First-principles data

Crystal & Symmetry & Functional & Result \\
\hline
Al4CoSc & Pmma, #51 & r²SCAN & energy above hull 66 meV/atom; cohesive energy 4.31 eV/atom; states at Fermi level 0.33 per eV per atom; unenhanced Sommerfeld coefficient 4.68 mJ/(mol K²); density 3.70 g/cm³ \\
AuPdZrMg & F-43m, #216 & r²SCAN & energy above hull 8 meV/atom; cohesive energy 4.39 eV/atom; states at Fermi level 0.60 per eV per atom; unenhanced Sommerfeld coefficient 5.64 mJ/(mol K²); density 9.65 g/cm³; formation energy with spin-orbit coupling -0.680 eV/atom \\